Calculated properties

r²SCAN predicts that La₅Pd₆In₁₁ [No. 65] has an energy above the hull (EAH) of 0.0 meV/atom, an E_coh per atom of 3.99 eV atom⁻¹, an electronic density of states at the Fermi level N(EF) of 0.34 per eV per atom, a bare electronic specific heat coefficient γ of 17.6 mJ/(mol K²) and a theoretical density of 8.30 g/cm³.

r²SCAN gives Ca6As2NS [P21/c] an energy above the hull (EAH) of 95 meV/atom, an E_coh per atom of 3.99 eV atom⁻¹, an electronic density of states at the Fermi level N(EF) of 0.20 per eV per atom, a bare electronic specific heat coefficient γ of 4.8 mJ/(mol K²) and a theoretical density of 2.98 g/cm³.

PBEsol+DMFT at 600 K with a fixed double counting gives beta-ZrNiH [No. 63] a percentage of magnetic-ion-derived states at the poorer edge of the DMFT gap Eg, reported as 0 if Eg is zero or set by a wide band of 0.00 % and an electronic heat capacity coefficient by DMFT of 3.96 mJ/(mol K²).

r²SCAN predicts that LaMgPd2Al [I-4m2] has an energy above the hull (EAH) of 41 meV/atom, an E_coh per atom of 4.24 eV atom⁻¹, an electronic density of states at the Fermi level N(EF) of 0.52 per eV per atom, a bare electronic specific heat coefficient γ of 6.15 mJ/(mol K²) and a theoretical density of 6.51 g/cm³.

PBEsol+DMFT gives Cr₂Fe₃Co₂ [No. 8] a Sommerfeld constant of 102.48 mJ/(mol K²).

PBEsol+DMFT predicts that Ru₈Si [No. 139] has a Sommerfeld constant of 24.354 mJ/(mol K²).

PBEsol+DMFT predicts that Mn₅Pt [No. 47] (lattice parameters set to Mn₅Co values) has a Sommerfeld constant of 20.046 mJ/(mol K²).

r²SCAN gives CuGa₂ alloyed with Ag at 3 of 7 Cu positions and Sn at 7 of 14 Ga positions (remark: it fails the test of stability) a volume change relative to the constituent elements of -1.86 %, a formation enthalpy ΔHf of 0.0404 eV/atom and a ΔE vs. competing phases of 0.086 eV/atom.

r²SCAN gives Ga₅Al [No. 11] an energy above the hull (EAH) of 89 meV/atom, an E_coh per atom of 2.88 eV atom⁻¹, an electronic density of states at the Fermi level N(EF) of 0.32 per eV per atom, a bare electronic specific heat coefficient γ of 4.50 mJ/(mol K²) and a theoretical density of 5.79 g/cm³.

PBEsol+DMFT gives WMo₂TaO₈ [No. 10] (+1.12% shear deformation between [100] and [001]) a Sommerfeld constant of 21.82 mJ/(mol K²).

PBEsol+DMFT gives V₂Co₅Ni [No. 139] a Sommerfeld constant of 33.816 mJ/(mol K²).

r²SCAN+rVV10 gives La₆Ge₂Te₃Se [No. 12] an energy above the hull (EAH) of 9 meV/atom, an E_coh per atom of 5.36 eV atom⁻¹, an electronic density of states at the Fermi level N(EF) of 0.37 per eV per atom, a bare electronic specific heat coefficient γ of 10.4 mJ/(mol K²), a theoretical density of 6.24 g/cm³ and a formation energy with SOC of -1.714 eV atom⁻¹.